Calculated properties

We ran r2SCAN on LaMg2Au4In (R-3m) and found that its La 5d partial density of states at the Fermi level per eV per La atom is 1.11, its La 4f partial density of states at the Fermi level per eV per La atom is 0.087, its Au 5d partial density of states at the Fermi level per eV per Au atom is 0.070, its In 5s partial density of states at the Fermi level per eV per In atom is 0.092 and its In 5p partial density of states at the Fermi level per eV per In atom is 0.64. When AuIr3La2As4 (P-4m2, tetragonal) is calculated with r2SCAN, the La 5d partial density of states at the Fermi level per eV per La atom is 0.39, the La 4f partial density of states at the Fermi level per eV per La atom is 0.11, the Ir 5d partial density of states at the Fermi level per eV per Ir atom is 0.65, the Au 5d partial density of states at the Fermi level per eV per Au atom is 0.16, the As 4s partial density of states at the Fermi level per eV per As atom is 0.054 and the As 4p partial density of states at the Fermi level per eV per As atom is 0.27. We ran r2SCAN on Al12Ru4Ce3 (P6_3/mmc, hexagonal) and found that its Ce 5d partial density of states at the Fermi level per eV per Ce atom is 0.47, its Ce 4f partial density of states at the Fermi level per eV per Ce atom is 1.27, its Ru 4d partial density of states at the Fermi level per eV per Ru atom is 0.24 and its Al 3p partial density of states at the Fermi level per eV per Al atom is 0.13. We ran r2SCAN on Ga4Ni6Y (P-6m2, hexagonal) and found that its Y 4d partial density of states at the Fermi level per eV per Y atom is 0.69, its Ni 3d partial density of states at the Fermi level per eV per Ni atom is 0.67, its Ga 4s partial density of states at the Fermi level per eV per Ga atom is 0.053 and its Ga 4p partial density of states at the Fermi level per eV per Ga atom is 0.38. We ran r2SCAN on Co2Hf2Mg (P4/mbm, tetragonal) and found that its Hf 5d partial density of states at the Fermi level per eV per Hf atom is 0.94 and its Co 3d partial density of states at the Fermi level per eV per Co atom is 0.75. When Zn5Pd4Sc (P4/mmm, tetragonal) is calculated with r2SCAN, the Sc 3d partial density of states at the Fermi level per eV per Sc atom is 1.52, the Pd 4d partial density of states at the Fermi level per eV per Pd atom is 0.18 and the Zn 3d partial density of states at the Fermi level per eV per Zn atom is 0.009. When CuRh (P4/nmm, tetragonal) is calculated with r2SCAN, the Rh 4d partial density of states at the Fermi level per eV per Rh atom is 1.41 and the Cu 3d partial density of states at the Fermi level per eV per Cu atom is 0.19. When AlMo14Nb (Cmmm, orthorhombic) is calculated with r2SCAN, the Nb 4d partial density of states at the Fermi level per eV per Nb atom is 0.34, the Mo 4d partial density of states at the Fermi level per eV per Mo atom is 0.59 and the Al 3p partial density of states at the Fermi level per eV per Al atom is 0.19. We ran r2SCAN on SnAlZr4 (I422, tetragonal) and found that its Zr 4d partial density of states at the Fermi level per eV per Zr atom is 0.89, its Al 3p partial density of states at the Fermi level per eV per Al atom is 0.37, its Sn 5s partial density of states at the Fermi level per eV per Sn atom is 0.007 and its Sn 5p partial density of states at the Fermi level per eV per Sn atom is 0.16. We ran r2SCAN on GaZnV2 (P4/mmm, tetragonal) and found that its V 3d partial density of states at the Fermi level per eV per V atom is 0.48, its Zn 3d partial density of states at the Fermi level per eV per Zn atom is 0.011, its Ga 4s partial density of states at the Fermi level per eV per Ga atom is 0.022 and its Ga 4p partial density of states at the Fermi level per eV per Ga atom is 0.21. We ran r2SCAN on CsCl-type CdEr and found that its Er 5d partial density of states at the Fermi level per eV per Er atom is 1.16 and its Cd 4d partial density of states at the Fermi level per eV per Cd atom is 0.022. When Pd2InGa (P21) is calculated with r2SCAN, the Pd 4d partial density of states at the Fermi level per eV per Pd atom is 0.18, the In 5s partial density of states at the Fermi level per eV per In atom is 0.080, the In 5p partial density of states at the Fermi level per eV per In atom is 0.26, the Ga 4s partial density of states at the Fermi level per eV per Ga atom is 0.085 and the Ga 4p partial density of states at the Fermi level per eV per Ga atom is 0.29.